Within DFT (r2SCAN), the (100) surface plane of tetragonal La16NiSi11 (space group P-4) (nonmagnetic calculation) is found to have a γ_surf of 0.88 J m-2. The (111) surface plane of cubic Ra2PbTiO6 (space group Fm-3m) was studied in DFT (r2SCAN) (remark: may be polar), where its γ_surf equals 1.29 J m-2.